Computed values

compound  space group  method  reflectance (450 nm) [%]  reflectance (550 nm) [%]  reflectance (633 nm) [%]  reflectance (650 nm) [%]
In4GaBi  Immm  r2SCAN  82  81  81  81